Calculated properties

With DFT (r2SCAN), we obtain for β2-Na2ThF6 a largest linear electro-optic coefficient of 0.87 pm/V, a largest product of the cubed refractive index and the Pockels coefficient of 2.91 pm/V and a maximum electro-optic figure of merit n³r/ε (ε along the field) of 0.45 pm/V.